First-principles data

[HSE] In2Al5As6Sb [R3m]: calculated band gap = 0.35 eV
[HSE] InGaZnO4 (IGZO) [P2/m], interstitial fluorine atom, compositionally ordered alloy (remark: F_i can rearrange into a lower defect): transition level above valence band (0/-1) = 0.90 eV, transition level below conduction band (0/-1) = 2.08 eV
[r²SCAN] Al2Y2La [P4/mbm]: formation energy = -0.32 eV/atom
[r2SCAN+rVV10] film of tetragonal WB(001) on rhombohedral Bi2Te3(0001) (remark: this method failed a lab check: work of separation): work of separation = 0.82 J/m²
[r²SCAN] NbTiMg2N4 [P2/m]: field gradient Vzz (Ti) = -1.27 ×10²¹ V/m², field gradient's asymmetry (Ti) = 0.39, quadrupole coupling size (Ti) = 7.61 MHz, highest NQR line (Ti) = 1.60 MHz, field gradient Vzz (Nb) = 2.14 ×10²¹ V/m², field gradient's asymmetry (Nb) = 0.83
[G0W0@r2SCAN, with the vacuum from r2SCAN] Cs6Rb8Si4Te3F24 [R-3m], (0001) surface (remark: about 0.6 eV more on a face of like energy): surface ionisation energy by G0W0 = 4.23 eV, surface electron affinity by G0W0 = 0.02 eV
[r²SCAN] ZrCdAc2O6 [P21/c]: nearest neighbours (Zr–O) = 2.09 Å, nearest neighbours (Cd–O) = 2.31 Å, nearest neighbours (Ac–O) = 2.48 Å
[r²SCAN] Mn2Eu5O12 [C2/m]: nearest neighbours (Mn–O) = 1.88 Å, nearest neighbours (Eu–O) = 2.31 Å